NaPaBr4 (C2/m); HSE; calculated minimum direct band gap: 1.10 eV